Ca3 Rh4 Zr1 in P4/mmm
functional: r2SCAN
imaginary part of the interband dielectric function at 0.5 eV: 84
imaginary part of the interband dielectric function at 0.75 eV: 50
imaginary part of the interband dielectric function at 1 eV: 33
imaginary part of the interband dielectric function at 1.25 eV: 19
imaginary part of the interband dielectric function at 1.5 eV: 15
imaginary part of the interband dielectric function at 2 eV: 10

BaCa2MgCu in P4/mmm
functional: r2SCAN
imaginary part of the interband dielectric function at 0.5 eV: 48
imaginary part of the interband dielectric function at 0.75 eV: 38
imaginary part of the interband dielectric function at 1 eV: 28
imaginary part of the interband dielectric function at 1.25 eV: 21
imaginary part of the interband dielectric function at 1.5 eV: 16
imaginary part of the interband dielectric function at 2 eV: 9.5